* orthorhombic TaMoB in Cmcm: SevenNet-0 (machine-learned potential) unit-cell volume 155.3 Å³, number of formula units Z 4
* monoclinic Mg$_{2}$ZnTe$_{3}$ in Cc: HSEsol unit-cell volume (Z = 4) 751.2 Å³
* monoclinic ordered Cd$_{0.375}$Zn$_{0.625}$Br$_{2}$ in P2/m: r2SCAN+rVV10 volume of the unit cell 632.9 Å³, number of atoms in the cell 24
* CrFe4Pt in F-43m: PET-OMat-S (machine-learned potential) unit-cell volume 299.4 Å³, number of formula units Z 4
* Sr2In2Bi3 in C2/m: r2SCAN+rVV10 cell volume V (28 atoms) 965.2 Å³, volume per atom 34.47 Å³
* tetragonal CdSnO$_{2}$ in P4mm: CHGNet 0.3.0+D3(BJ) (machine-learned potential) unit-cell volume (Z = 1) 63.27 Å³
* monoclinic LiBi$_{3}$S$_{5}$ in C2/m: r2SCAN+rVV10 unit cell volume 859.7 Å³, number of atoms in the cell 36, volume per atom 23.88 Å³
* orthorhombic PdS$_{2}$ in Pnnm: PBEsol conventional cell volume (6 atoms) 102.9 Å³, volume per atom 17.15 Å³